1. lead sesquioxide (Pb2O3) in P21/c, O 1s core electrons: HSE binding energy relative to the valence band maximum 526.89 eV
2. ZnV2O4 in I41/a, O 1s core electrons, reference: IrO2, in space group 136: r²SCAN binding energy relative to the valence band maximum 530.36 eV, BE shift 0.36 eV, ΔBE (initial-state contribution) -0.75 eV, final-state contribution to the core-level shift 1.10 eV
3. SrGaO(BO3) in Pccn, O 1s core electrons: HSE binding energy relative to the valence band maximum 527.31 eV
4. vanadium dioxide (VO2) in Pmma, O 1s core electrons: r2SCAN+U binding energy relative to the valence band maximum 528.72 eV
5. Bi4Ge3O12 in I-43d, Bi 4f7/2 core level: HSE binding energy relative to the valence band maximum 155.37 eV
6. Ca4AsNTe in Cmcm, Ca 2p3/2 core electrons: HSE binding energy relative to the valence band maximum 344.67 eV
7. Ca3TaN3 in Cmcm, Ca 2p3/2 core electrons: HSE binding energy relative to the valence band maximum 344.50 eV
8. Y3RuO7 in C2221, O 1s core electrons, reference: IrO2, in space group 136: r²SCAN binding energy relative to the valence band maximum 528.01 eV, BE shift -1.99 eV, ΔBE (initial-state contribution) -3.04 eV, final-state contribution to the core-level shift 1.05 eV
9. nickel orthosilicate (Ni2SiO4) in Fd-3m, Si 2p3/2 core electrons: r2SCAN+U binding energy relative to the valence band maximum 101.82 eV
10. Zr3GeO8 in I-42m, Zr 3d core level, reference: zirconium, in space group 194: r²SCAN binding energy relative to the valence band maximum 179.70 eV, BE shift 0.90 eV, ΔBE (initial-state contribution) -1.18 eV, final-state contribution to the core-level shift 2.08 eV
11. WO3 in P4/nmm, W 4f core level, reference: tungsten, in space group 229: r²SCAN binding energy relative to the valence band maximum 33.45 eV, BE shift 2.05 eV, ΔBE (initial-state contribution) 0.68 eV, final-state contribution to the core-level shift 1.37 eV
12. H-type lanthanum disilicate, O 1s core electrons, reference: IrO2, in space group 136: r²SCAN binding energy relative to the valence band maximum 528.48 eV, BE shift -1.52 eV, ΔBE (initial-state contribution) -3.80 eV, final-state contribution to the core-level shift 2.28 eV